First-principles data

Q: What does GGA-PBE give for Al3PN2 in I-4m2?
A: The conventional cell volume (12 atoms) is 161.0 Å³.

Task: estimate the GGA-PBEsol result for the scandium aluminum nitride Sc3AlN4 in R-3m.
Answer: unit cell volume (hexagonal axes) 250.5 Å³ and number of formula units Z 3